Sr2FeSbO6 [I4/m, tetragonal] / r2SCAN+U / mh (∥ ab) 0.69 m₀